Simulation summary

Formula  Symmetry  Method  Result
FeCo2Ga3  P4/mmm  SevenNet-0 (machine-learned potential)  volume of the conventional unit cell 73.02 Å³; number of atoms in the cell 6; volume per atom 12.17 Å³
Pb₃ZrTi₂O₉  Pm  LDA  unit cell volume (15 atoms) 190.8 Å³
Zr₂Co₂BiSb  P4̄m2  PET-OMat-S (machine-learned potential)  volume of the unit cell 117.1 Å³; number of formula units Z 1
LaNiSb₂  P4/nmm  GGA-PBEsol  cell volume V (Z = 2) 188.9 Å³; volume per atom 23.61 Å³
NiGe  P63/mmc  BEEF-vdW  cell volume 57.82 Å³; number of formula units Z 2
MgCdTeS  Cm  vdW-DF-cx  volume of the unit cell (16 atoms) 465.6 Å³; volume per atom 29.10 Å³
Lu2Ni12P7  P-6  GGA-PBE  volume of the unit cell 256.0 Å³; number of atoms in the cell 21
MgCd₄O₅  Cm  GGA-PBEsol  unit cell volume 303.1 Å³; number of formula units Z 2
Ca₆MgAg₂  Immm  r²SCAN  cell volume V (Z = 4) 1185 Å³
CaV₂O₆  Cmce  r2SCAN+rVV10  unit-cell volume 994.3 Å³; number of formula units Z 8
LiCdTl  I4mm  r²SCAN  volume of the conventional unit cell 130.6 Å³; number of atoms in the cell 6
Ta₄CoIr₃Ge₄  R3m  MACE-MPA-0 (machine-learned potential)  conventional cell volume (hexagonal axes) 655.7 Å³; number of atoms in the cell 36; volume per atom 18.21 Å³
Al₂Rh  P4/mmm  GGA-PBEsol  unit-cell volume (3 atoms) 49.72 Å³; volume per atom 16.57 Å³
VMoGe₄  Pmc2₁  r²SCAN  cell volume V (12 atoms) 185.1 Å³; volume per atom 15.42 Å³
KNaAgI₃  Pmm2  GGA-PBE  cell volume V (Z = 1) 245.5 Å³
YCd₄  Imma  r2SCAN+rVV10  cell volume (20 atoms) 454.8 Å³